Calculated properties

| crystal | space group | functional | energy above hull [meV/atom] | density [g/cm³] |
|---|---|---|---|---|
| La3CeO6 | R-3 | r²SCAN+U | 17 | 5.93 |